Simulation summary

C<sub>6</sub>H<sub>5</sub>OF (space group P2<sub>1</sub>) | r²SCAN+rVV10 | mean net atomic charge of C from Bader analysis 0.16 e | mean net atomic charge of H from Bader analysis 0.19 e | mean net atomic charge of O from Bader analysis -1.21 e | mean net atomic charge of F from Bader analysis -0.70 e
Al3NPAs (space group Imm2), +0.5% uniaxial strain along [010] | LAK | theoretical energy band gap 1.1 eV
Cs2 Mg1 Te6 U2 (space group C2/m) | r²SCAN+rVV10 | theoretical energy band gap 0.0 eV
Mo3 Nb4 Pt1 (space group Pmmm), +1.5% (001) biaxial strain | PBEsol (remark: without LO-TO splitting) | maximum zone-center phonon frequency (no LO-TO splitting) 248 1/cm
Ca2 N3 Nb1 (space group C2/c) | r²SCAN | theoretical E<sub>g</sub> (direct) 2.772 eV
Na3Mn2AsO6 (space group C2/m) | PBEsol | highest spin moment of any atom 4.336 μ_B
Fe4 Nb1 Sc1 (space group F-43m) | r²SCAN | elastic stiffness C11 231 GPa | elastic stiffness C12 88.4 GPa | elastic stiffness C44 98.7 GPa
KYTeSe (space group R3m) | r²SCAN with spin–orbit coupling | magnitude of the valence-band spin splitting 0.00 meV | spin-splitting energy ΔE (CB) 0.00 meV
PdVS2 (space group P-6m2), (0001) surface, ending in Pd over S | r²SCAN | work function 3.9 eV
stannite Cu<sub>2</sub>HgSiTe<sub>4</sub>(001) surface, a half-occupied layer of Cu termination above 2 Te | r²SCAN+rVV10 | surface energy γ 0.5 J m-2
Fe2 S2 Se1 Te1 (space group Pm), +1% (100) biaxial strain | PBEsol | N(E) within ~0.2 eV of E<sub>F</sub> 0.198 states/eV per atom | strain-induced change in total energy 2.381 meV/atom | ⟨σ<sub>∥</sub>⟩ (tension positive) 2.642 GPa
In2 O2 Y5 (space group Imma) | r²SCAN, harmonic | frequency of the lowest-lying optic mode at the Brillouin-zone centre (r²SCAN, imaginary taken as negative) 48 1/cm | r2SCAN maximum zone-center phonon frequency without the nonanalytic correction 463 1/cm | r2SCAN minimum phonon frequency ω<sub>min</sub> over cell-doubling modes (< 0 if imaginary) 33 1/cm | softest unstable phonon frequency calculated with the r2SCAN functional (negative, or 0 if there is none) 0 1/cm | ω<sub>max</sub> (r2SCAN) 463 1/cm | average phonon frequency ⟨ω⟩ calculated with r2SCAN 175 1/cm
Na1 Sm1 Te2 (space group R-3m), p-type transport | HSE06 | Seebeck coefficient at 600 K and a carrier concentration of 1e+18 cm⁻³ 624 μV/K | Seebeck coefficient at 600 K and a carrier concentration of 1e+19 cm⁻³ 427 μV/K | Seebeck coefficient at 600 K and a carrier concentration of 1e+20 cm⁻³ 243 μV/K | Seebeck coefficient at 600 K and a carrier concentration of 1e+21 cm⁻³ 91 μV/K
S1 Se1 Zn2 (space group R3m) | r²SCAN | a-axis lattice thermal conductivity at room temperature (r2SCAN, phonon BTE) 17.76 W m-1 K-1 | κ<sub>ph</sub>(300 K) parallel to b from the Peierls–Boltzmann equation at the r²SCAN level 17.76 W m-1 K-1 | c-axis phonon thermal conductivity κ<sub>ph</sub> at room temperature (Boltzmann transport equation, r²SCAN meta-GGA) 16.69 W m-1 K-1 | thermal-conductivity-weighted median phonon mean free path at room temperature from r2SCAN BTE calculations 214.1 nm | isotopically pure average lattice thermal conductivity at room temperature (r2SCAN, BTE) 18.29 W m-1 K-1 | four-phonon scattering rate of heat-carrying phonons normalized to their total rate at room temperature (Boltzmann equation, r2SCAN functional) 13.0 %
Co2 Ga3 Sc1 (space group P6/mmm) | r²SCAN | spectral position of the reflectivity minimum 500 nm | dip reflectivity R<sub>dip</sub> 40 %
In3 Mg3 Ni2 Rh1 (space group P-62m) | r²SCAN | Ni 3d partial density of states at the Fermi level per eV per Ni atom 0.63 | Rh 4d partial density of states at the Fermi level per eV per Rh atom 0.40 | In 5s partial density of states at the Fermi level per eV per In atom 0.092 | In 5p partial density of states at the Fermi level per eV per In atom 0.45
Ge1 Ni2 (space group P-62m), neutral vacant Ni site (12-fold site), periodic cell with 27 atoms | SCAN+rVV10 | N(E) within ~0.4 eV of E<sub>F</sub> 0.445 states/eV per atom
Ba1 F8 Sr3 (space group Pm-3m) | HSE06 | theoretical energy band gap 8.6 eV
Cl6 Co2 K1 Li1 (space group C2/c) | r²SCAN+U+rVV10 | absolute value of the nuclear quadrupole coupling constant of lithium 0.107 MHz | frequency of the uppermost Li NQR line 0.060 MHz | principal EFG component V<sub>zz</sub> at the Co site 2.00 ×10²¹ V/m² | EFG asymmetry parameter η at the Co site 0.69 | absolute value of the nuclear quadrupole coupling constant of cobalt 20.3 MHz | frequency of the uppermost Co NQR line 4.14 MHz
As1 Cu2 S3 (space group Cmc2<sub>1</sub>) | r²SCAN | principal EFG component V<sub>zz</sub> at the Cu site 2.80 ×10²¹ V/m² | EFG asymmetry parameter η at the Cu site 0.89 | absolute value of the nuclear quadrupole coupling constant of copper 14.9 MHz | frequency of the uppermost Cu NQR line 8.37 MHz | principal EFG component V<sub>zz</sub> at the As site -15.6 ×10²¹ V/m² | EFG asymmetry parameter η at the As site 0.20
As2 Au4 Ca1 (space group R-3m) | r²SCAN | N(E) within ~0.2 eV of E<sub>F</sub> 0.150 states/eV per atom
C<sub>7</sub>H<sub>7</sub>Br (space group P2<sub>1</sub>) | HSE06 | theoretical energy band gap 4.3 eV
B3 C1 Mo6 (space group Amm2), -0.5% (001) biaxial strain | r²SCAN | volume per atom 11 Å3/atom
Co2 Fe3 Ir3 (space group Pmmm) | r²SCAN | shear modulus of elasticity 75.4 GPa | elastic modulus 204 GPa | Poisson's coefficient ν 0.35 | theoretical density 13.7 g/cc | hydrostatic bulk modulus 234 GPa | universal anisotropy factor A<sub>U</sub> 5.7